Simulation summary

r2SCAN run on AuPd₂Si₄(112̄0) surface (R3̄m), 9.7 Å film finished: WF = 4.59 eV
r2SCAN run on Mg₃OSn(1 1 0) surface (Pm3̄m) finished: WF = 2.74 eV
r2SCAN run on P₂Rh₃(1 0 0) surface (P4̄m2), top layer RhP, then Rh₂P finished: WF = 4.76 eV
r2SCAN run on Au₄Ge₃SiSr₂(1 0 0) surface (P4̄m2), top layer SrAu₂GeSi, then SrAu₂Ge₂ finished: WF = 4.05 eV
r²SCAN+rVV10 run on ZrAsTe (Immm), (010) surface finished: WF = 5.06 eV
r2SCAN run on AuIn₂Pt(101̄1) surface (P3̄m1), top layer a half layer of Pt, then In finished: WF = 4.42 eV
r2SCAN run on La₅Pt₂(1 1 1̄) surface (C2/c) finished: WF = 2.79 eV
r2SCAN run on Mn₂Se₄Zn(1 1 0) surface (Fd3̄m), top layer a half layer of Se, then ZnMnSe₂ finished: WF = 5.54 eV
r2SCAN run on CuTiV(1 0 0) surface (P4/nmm) finished: WF = 3.70 eV
r2SCAN run on Ti3Pt5 (Ibam), (101) surface, ending in TiPt over TiPt3 finished: WF = 4.68 eV
r2SCAN run on fluorite-type neptunium dihydride(1 1 1) surface, top layer H, then Np finished: WF = 2.48 eV
r²SCAN+rVV10 run on Bi₃InTe₄(0001) surface (R3̄m) finished: WF = 4.80 eV
r2SCAN run on MgPrPt(112̄0) surface (P6̄2m), top layer a half layer of Mg, then 2 Pr finished: WF = 2.72 eV
r2SCAN run on CoY₂Zn(1 1 0) surface (Fm3̄m), 7.2 Å film finished: WF = 3.32 eV
r2SCAN run on Ba₄Mo₃O₁₀(1 0 3) surface (I4/mmm), top layer O, then O, MoO and Ba finished: WF = 2.84 eV
r2SCAN run on AlFe₃Zr₂(101̄2) surface (P6₃/mmc) finished: WF = 3.62 eV
r2SCAN run on Au₃NiSc₄(1 0 4) surface (P4/mmm), no spin finished: WF = 3.65 eV
r2SCAN run on Al₈Hf₃Nb(011̄2) surface (R3m), top layer 2 Hf, then 2 Al finished: WF = 3.61 eV
HISS run on NiZn₃Zr₂(101̄0) surface (P6₃/mmc), 8.8 Å film (remark: doubtful) finished: WF = 3.57 eV
PBEsol run on Ca6PdBi2, (10-10) film, about 7 Å thick (on the ordered crystal's own axes) finished: WF = 2.99 eV
r2SCAN run on Hf2AlN MAX phase (P63/mmc), (10-10) surface finished: WF = 3.75 eV
PBEsol run on SbScTe(1 0 0) surface (I4/mmm), 6.2 Å film finished: WF = 4.64 eV
PBEsol run on anti-CdI2-type dititanium monoxide(011̄2) surface finished: WF = 3.61 eV
HSE06 run on GaMg₂(0001) surface (P6₃/mmc), 14.4 Å film (remark: doubtful) finished: WF = 3.81 eV